Calculated properties

With OFR2, we obtain for La2Ru2SnSi (P4mm, tetragonal) an electronic density of states near the Fermi level (within about 0.2 eV) of 0.840 states/eV per atom.

Calculations on PtNiGeSi (Pmn21) with r2SCAN+rVV10 yield an electronic density of states near the Fermi level (within about 0.2 eV) of 0.270 states/eV per atom.

Calculations on CuAl2-type FeGe2 (under uniaxial strain of -2.4% in the [001] direction) with DFT (r2SCAN) yield an electronic density of states near the Fermi level (within about 0.2 eV) of 0.390 states/eV per atom, a spin polarisation in the vicinity of the Fermi level of -5.47 %, a max. atomic spin moment ms of 1.946 μB, a strain energy of 6.821 meV/atom and a longitudinal stress in uniaxial tension (+) or compression (−) of -6.658 GPa. Experimentally, unstrained FeGe2 (I4/mcm) has an ordered moment of 1 μB (for Fe, 4.2 K, approximate).

With DFT (PBEsol), we obtain for Fe5Pt2PdNi2 (Pmmm, orthorhombic) an electronic density of states near the Fermi level (within about 0.2 eV) of 0.659 states/eV per atom, a spin polarisation in the vicinity of the Fermi level of -45.54 %, a Voigt–Reuss–Hill shear modulus of 96.12 GPa, a VRH-averaged elastic modulus E of 251.2 GPa, a max. atomic spin moment ms of 2.905 μB and a Poisson's ratio (Hill) of 0.307.